First-principles data

We ran r2SCAN+rVV10 on PbThTe₃ (P2₁/m, No. 11) and found that its energy offset between the first and second valence bands is 0.59 eV.
We ran r2SCAN shifted to the HSE06 gap on Y₂SbH₃ (C2/m, No. 12) and found that its b-axis refractive index at 589 nm is 3.13, its refractive index n for 589 nm light polarised nearly normal to the b–c plane is 3.74 and its n (λ = 589 nm, E at 6° to c) is 3.87.
We ran r2SCAN on Ag₂Se₂O₇ (C2/m, No. 12) and found that its volume per atom is 15.2 Å³/atom.
When VRu₂Ir (P1, No. 1) is calculated with r2SCAN, the 3d-projected electron count per V site in the occupied bands is 3.8, the band center ε_3d − E_F of occupied V states is -2.12 eV, the 4d-projected electron count per Ru site in the occupied bands is 7.2, the band center ε_4d − E_F of occupied Ru states is -2.99 eV, the 5d-projected electron count per Ir site in the occupied bands is 7.8 and the band center ε_5d − E_F of occupied Ir states is -3.86 eV.
When CsAlSe₂ (C2/c, No. 15) is calculated with PET-OMAD-S (machine-learned potential), the wavenumber of the lowest-lying optical phonon at the Brillouin zone centre (negative if imaginary) is 32.62 cm-1.
We ran PBE on CePt (Cmcm, No. 63) and found that its formation enthalpy is -1.07 eV per atom. As measured, it has a formation enthalpy of -207.6 kJ/mol (298 K, high temperature calorimetry).
We ran r2SCAN on SrRhPdAs2 (I-4m2) and found that its unscreened Drude plasma frequency ħω_p is 4.01 eV, its minimum unscreened ħω_p over polarizations is 3.82 eV, its ħω of the lowest plasmon is 13.31 eV, its quasi-static Q_LSPR (−ε_1/ε_2) at 633 nm is 0.28, its α_s (opaque sample) is 46 % and its light transmittance τ_v of a 10 nm layer is 41 %.
We ran PBEsol on Cu2ZnO4 (I41/a) (+2.4% biaxial strain in the (001) plane) and found that its volume per atom is 9.9 Å³/atom.